Computed values

Task: estimate the r2SCAN+rVV10 result for Ce4N2Te3 (Pnma, No. 62).
Answer: magnetization 0.19 T